Calculated properties

DFT-r2SCAN predicts that BeCdO2 (Pmc21) has a volume of the unit cell of 84.60 Å³, a number of formula units Z of 2 and a volume per atom of 10.57 Å³.
r2SCAN+rVV10 gives NbV2Se6 (C2/m) a volume of the unit cell of 394.0 Å³, a number of atoms in the cell of 18 and a volume per atom of 21.89 Å³.